Calculated properties

compound; method; remark; density [g/cm³]; Young's modulus [GPa]; mean coordination of the cations; mean bond length [Å]; formation energy [eV/atom]
a-Al0.69B0.21Li0.05Si0.05O1.48; r2SCAN+rVV10; a learned potential made the glass; 2.841; 121.237; 4.196; 1.738; -3.011